Q: What does r2SCAN+rVV10 give for Sr6In2NF (Fm-3m, cubic)?
A: The EFG Vzz (Sr) is -6.23 ×10²¹ V/m², the asymmetry parameter η of the Sr EFG tensor is 0.00, the absolute value of the nuclear quadrupole coupling constant of strontium is 45.9 MHz, the highest-frequency Sr NQR line is 7.65 MHz, the EFG Vzz (In) is 6.07 ×10²¹ V/m² and the asymmetry parameter η of the In EFG tensor is 0.17.

Task: estimate the r2SCAN+rVV10 result for C13H14OS (P-1, triclinic).
Answer: EFG Vzz (O) 15.2 ×10²¹ V/m², asymmetry parameter η of the O EFG tensor 0.06, absolute value of the nuclear quadrupole coupling constant of oxygen 9.42 MHz, highest-frequency O NQR line 2.82 MHz, EFG Vzz (S) -20.1 ×10²¹ V/m² and asymmetry parameter η of the S EFG tensor 0.68

Q: What does r2SCAN meta-GGA give for PdAu2Bi (P4/mmm, tetragonal)?
A: The EFG Vzz (Pd) is 5.56 ×10²¹ V/m², the asymmetry parameter η of the Pd EFG tensor is 0.00, the absolute value of the nuclear quadrupole coupling constant of palladium is 88.7 MHz, the highest-frequency Pd NQR line is 26.6 MHz, the EFG Vzz (Bi) is -39.9 ×10²¹ V/m² and the asymmetry parameter η of the Bi EFG tensor is 0.00.

Task: estimate the r2SCAN meta-GGA result for MgSc2F8 (C2/m, monoclinic).
Answer: EFG Vzz (Mg) -1.95 ×10²¹ V/m², asymmetry parameter η of the Mg EFG tensor 0.71, absolute value of the nuclear quadrupole coupling constant of magnesium 9.37 MHz, highest-frequency Mg NQR line 2.60 MHz, EFG Vzz (Sc) -4.67 ×10²¹ V/m² and asymmetry parameter η of the Sc EFG tensor 0.47

Task: estimate the r2SCAN+rVV10 result for La4SbP2O (Cmcm, orthorhombic).
Answer: EFG Vzz (O) 0.95 ×10²¹ V/m², asymmetry parameter η of the O EFG tensor 0.23, absolute value of the nuclear quadrupole coupling constant of oxygen 0.589 MHz and highest-frequency O NQR line 0.175 MHz

Q: What does r2SCAN meta-GGA give for K2TlAlF6 (R-3, rhombohedral)?
A: The EFG Vzz (Al) is 0.00 ×10²¹ V/m², the EFG Vzz (F) is 6.22 ×10²¹ V/m² and the asymmetry parameter η of the F EFG tensor is 0.07.

Q: What does r2SCAN meta-GGA give for IrPd2Zn8 (Immm, orthorhombic)?
A: The EFG Vzz (Pd) is 5.36 ×10²¹ V/m², the asymmetry parameter η of the Pd EFG tensor is 0.04, the absolute value of the nuclear quadrupole coupling constant of palladium is 85.5 MHz and the highest-frequency Pd NQR line is 25.6 MHz.

Task: estimate the r2SCAN+U+rVV10 result for V3SIBr6 (Cm, monoclinic).
Answer: EFG Vzz (S) -1.40 ×10²¹ V/m², asymmetry parameter η of the S EFG tensor 0.92, absolute value of the nuclear quadrupole coupling constant of sulfur 2.34 MHz, highest-frequency S NQR line 1.33 MHz, EFG Vzz (I) -3.44 ×10²¹ V/m² and asymmetry parameter η of the I EFG tensor 0.60

Q: What does r2SCAN meta-GGA give for ScCu2In (P63/mmc, hexagonal)?
A: The EFG Vzz (Sc) is -1.32 ×10²¹ V/m², the asymmetry parameter η of the Sc EFG tensor is 0.00, the absolute value of the nuclear quadrupole coupling constant of scandium is 7.01 MHz, the highest-frequency Sc NQR line is 1.50 MHz, the EFG Vzz (Cu) is -1.71 ×10²¹ V/m² and the asymmetry parameter η of the Cu EFG tensor is 0.00.

Task: estimate the r2SCAN meta-GGA result for Ti4GeC2As (P-6m2, hexagonal).
Answer: EFG Vzz (Ge) -22.0 ×10²¹ V/m², asymmetry parameter η of the Ge EFG tensor 0.00, absolute value of the nuclear quadrupole coupling constant of germanium 104 MHz, highest-frequency Ge NQR line 17.4 MHz, EFG Vzz (C) 0.14 ×10²¹ V/m² and asymmetry parameter η of the C EFG tensor 0.00

Q: What does r2SCAN meta-GGA give for Ag5VS4F2 (Amm2, orthorhombic)?
A: The EFG Vzz (V) is -2.50 ×10²¹ V/m², the asymmetry parameter η of the V EFG tensor is 0.36, the absolute value of the nuclear quadrupole coupling constant of vanadium is 3.14 MHz, the highest-frequency V NQR line is 0.663 MHz, the EFG Vzz (F) is 0.78 ×10²¹ V/m² and the asymmetry parameter η of the F EFG tensor is 0.82.

Task: estimate the r2SCAN meta-GGA result for MgRh4In3 (I4/mmm, tetragonal).
Answer: EFG Vzz (Mg) -0.05 ×10²¹ V/m², asymmetry parameter η of the Mg EFG tensor 0.00, absolute value of the nuclear quadrupole coupling constant of magnesium 0.236 MHz, highest-frequency Mg NQR line 0.071 MHz, EFG Vzz (Rh) 0.38 ×10²¹ V/m² and asymmetry parameter η of the Rh EFG tensor 0.85

Q: What does r2SCAN meta-GGA give for CaAu4Sn5 (Immm)?
A: The EFG Vzz (Ca) is 1.53 ×10²¹ V/m², the asymmetry parameter η of the Ca EFG tensor is 0.19, the absolute value of the nuclear quadrupole coupling constant of calcium is 1.51 MHz and the highest-frequency Ca NQR line is 0.323 MHz.

Task: estimate the r2SCAN+rVV10 result for InSn2Sb3 (I4/mmm, tetragonal).
Answer: EFG Vzz (In) 0.21 ×10²¹ V/m², asymmetry parameter η of the In EFG tensor 0.00, absolute value of the nuclear quadrupole coupling constant of indium 3.89 MHz and highest-frequency In NQR line 0.648 MHz

Task: estimate the r2SCAN meta-GGA result for Ba3PdAu3 (Imm2, orthorhombic).
Answer: EFG Vzz (Pd) 9.49 ×10²¹ V/m², asymmetry parameter η of the Pd EFG tensor 0.18, absolute value of the nuclear quadrupole coupling constant of palladium 151 MHz and highest-frequency Pd NQR line 45.1 MHz

Task: estimate the r2SCAN meta-GGA result for Mg4GaSn4 (I4/mmm, tetragonal).
Answer: EFG Vzz (Mg) 0.30 ×10²¹ V/m², asymmetry parameter η of the Mg EFG tensor 0.33, absolute value of the nuclear quadrupole coupling constant of magnesium 1.46 MHz, highest-frequency Mg NQR line 0.429 MHz, EFG Vzz (Ga) -1.40 ×10²¹ V/m² and asymmetry parameter η of the Ga EFG tensor 0.00

Task: estimate the r2SCAN meta-GGA result for Ti4VPd (C2/m, monoclinic).
Answer: EFG Vzz (V) 3.56 ×10²¹ V/m², asymmetry parameter η of the V EFG tensor 0.50, absolute value of the nuclear quadrupole coupling constant of vanadium 4.47 MHz, highest-frequency V NQR line 0.933 MHz, EFG Vzz (Pd) 8.22 ×10²¹ V/m² and asymmetry parameter η of the Pd EFG tensor 0.56

Task: estimate the r2SCAN meta-GGA result for Ba3Pd2Sn7 (Cmmm, orthorhombic).
Answer: EFG Vzz (Pd) -2.46 ×10²¹ V/m², asymmetry parameter η of the Pd EFG tensor 0.14, absolute value of the nuclear quadrupole coupling constant of palladium 39.2 MHz and highest-frequency Pd NQR line 11.7 MHz

Q: What does r2SCAN meta-GGA give for V5FeIr4 (P4/mmm)?
A: The EFG Vzz (Fe) is 1.57 ×10²¹ V/m² and the asymmetry parameter η of the Fe EFG tensor is 0.00.

Task: estimate the r2SCAN meta-GGA result for Ba2Pd6SnP (R-3m, rhombohedral).
Answer: EFG Vzz (P) 2.35 ×10²¹ V/m² and asymmetry parameter η of the P EFG tensor 0.00

Q: What does r2SCAN meta-GGA give for Hf3NiPd2Ga3 (P-6)?
A: The EFG Vzz (Ni) is 0.88 ×10²¹ V/m², the asymmetry parameter η of the Ni EFG tensor is 0.00, the absolute value of the nuclear quadrupole coupling constant of nickel is 3.46 MHz, the highest-frequency Ni NQR line is 1.73 MHz, the EFG Vzz (Ga) is 3.45 ×10²¹ V/m² and the asymmetry parameter η of the Ga EFG tensor is 0.99.

Q: What does r2SCAN meta-GGA give for AgAuZn2 (Cm, monoclinic)?
A: The EFG Vzz (Ag) is -2.05 ×10²¹ V/m² and the asymmetry parameter η of the Ag EFG tensor is 0.14.

Q: What does r2SCAN meta-GGA give for YInSn2 (P4/mmm)?
A: The EFG Vzz (Sn) is 17.5 ×10²¹ V/m² and the asymmetry parameter η of the Sn EFG tensor is 0.32.

Q: What does r2SCAN meta-GGA give for Ti8C3ON3 (R-3m)?
A: The EFG Vzz (N) is 0.34 ×10²¹ V/m², the asymmetry parameter η of the N EFG tensor is 0.29, the absolute value of the nuclear quadrupole coupling constant of nitrogen is 0.169 MHz and the highest-frequency N NQR line is 0.139 MHz.